r²SCAN+rVV10 with HSE06 band edges gives Se on S's site in As2Se2S [C2/m] (in the growth that favours it most) a formation energy with Fermi level at valence band top (charge 0) of -0.05 eV, a formation energy with Fermi level at valence band top (charge -1) of 1.14 eV and a formation energy with Fermi level at valence band top (charge -2) of 1.65 eV. r²SCAN predicts that Ca6InO8(111) [#225] (top layer a half layer of Ca, then O) has a tensile surface stress averaged over directions of -1.2 N/m.